Calculated properties

We ran PET-OMat-S (machine-learned potential) on orthorhombic BiCa4NTe in Cmcm and found that its unit cell volume (Z = 4) is 755.8 Å³. We ran GGA-PBEsol on monoclinic indium sulfide (In2S3) in Cc and found that its unit cell volume (Z = 4) is 508.2 Å³. We ran r²SCAN on trigonal Ba2ClF3 in P-3m1 and found that its unit cell volume is 125.0 Å³, its number of formula units Z is 1 and its volume per atom is 20.83 Å³. We ran SevenNet-0 (machine-learned potential) on CaAlF5 in Immm and found that its unit cell volume (Z = 2) is 193.5 Å³.